First-principles data

When TiMoGe2Si2 (space group C2) is calculated with PBEsol, the unit cell volume (Z = 2) is 172.3 Å³ and the volume per atom is 14.36 Å³. When Na3NpHf2N6 (space group C2/m) is calculated with r2SCAN, the unit-cell volume (24 atoms) is 315.6 Å³. We ran PET-OMAD-S (machine-learned potential) on ordered Mg₀.₅Cd₀.₅Se (space group P-6m2, #187) and found that its unit cell volume is 103.1 Å³, its number of atoms in the cell is 4 and its volume per atom is 25.76 Å³. When CaCuSbF (space group P4/nmm, #129) is calculated with r2SCAN, the conventional cell volume is 149.4 Å³ and the number of formula units Z is 2. We ran PBE on K2BrCl (space group P4/mmm) and found that its volume of the conventional unit cell is 122.4 Å³ and its number of atoms in the cell is 4. We ran HSE06 on VW (space group Cmmm, #65) and found that its unit cell volume (Z = 2) is 57.91 Å³. When BaSi₂ (space group P6/mmm, #191) is calculated with LDA, the unit cell volume is 70.98 Å³ and the number of atoms in the cell is 3. When half-Heusler LiCaP is calculated with r²SCANh, the volume of the conventional unit cell is 273.4 Å³, the number of atoms in the cell is 12 and the volume per atom is 22.78 Å³. When Pt₄Ni₂Si₃ (space group Amm2, #38) is calculated with AM05, the volume of the conventional unit cell (18 atoms) is 235.6 Å³ and the volume per atom is 13.09 Å³. When Cu₂SiS₃ (space group Cmc2₁, #36) is calculated with PET-OMAD-S (machine-learned potential), the volume of the unit cell is 409.1 Å³ and the number of atoms in the cell is 24. When LaSAt (space group C2/m, #12) is calculated with PET-MAD-S 1.6+D3(BJ) (machine-learned potential), the conventional cell volume (Z = 4) is 436.5 Å³. We ran MACE-MPA-0 (machine-learned potential) on V₂Pd₃Pt₃ (space group Fmmm, #69) and found that its unit-cell volume (32 atoms) is 479.8 Å³. When orthorhombic Sr₂Ge (space group Pnma, #62) is calculated with r2SCAN, the unit cell volume is 404.3 Å³ and the number of formula units Z is 4. We ran rev-vdW-DF2 on TaCl₂I₂ (space group Immm, #71) and found that its cell volume V is 598.0 Å³, its number of formula units Z is 4 and its volume per atom is 29.90 Å³. We ran optPBE-vdW on Hf₂NiGa₃ (space group R-3m, #166) and found that its cell volume V (hexagonal axes) is 291.2 Å³, its number of atoms in the cell is 18 and its volume per atom is 16.18 Å³. When Hg₅S₂Se₃ (space group R3m, #160) is calculated with BLYP+D3, the unit-cell volume (hexagonal axes) is 822.5 Å³, the number of formula units Z is 3 and the volume per atom is 27.42 Å³. When Hf₄NiGe₄ (space group C2/m, #12) is calculated with r2SCAN, the unit cell volume (18 atoms) is 308.5 Å³ and the volume per atom is 17.14 Å³. When Ag₂CdSiSe₂Te₂ (space group Fmm2, #42) is calculated with HSE06, the volume of the unit cell is 920.7 Å³ and the number of formula units Z is 4. We ran SG4 on Cu₃Sb (space group P6₃/mmc, #194) and found that its volume of the conventional unit cell (Z = 2) is 113.9 Å³ and its volume per atom is 14.24 Å³. We ran SevenNet-l3i5 (machine-learned potential) on LaCu (space group P6₃/mmc, #194) (remark: doubtful: it relaxed to a cell whose proportions differ from the given one's by over 8%) and found that its cell volume V (Z = 4) is 208.9 Å³. When Cs₅RbAu₄I₂ (space group C2/m, #12) is calculated with HSE06, the unit cell volume is 1283 Å³ and the number of formula units Z is 2. When ZnSn₂O₅ (space group C2/c, #15) is calculated with PBEsol, the volume of the conventional unit cell (32 atoms) is 441.6 Å³. We ran PET-OMAD-S (machine-learned potential) on ordered W₀.₇₅Mo₀.₂₅Ta₂ (space group Immm, #71) and found that its unit cell volume (24 atoms) is 404.4 Å³. When Hf₂Ir₅Si₃ (space group Cmc2₁, #36) is calculated with r2SCAN, the cell volume V (Z = 4) is 598.4 Å³ and the volume per atom is 14.96 Å³.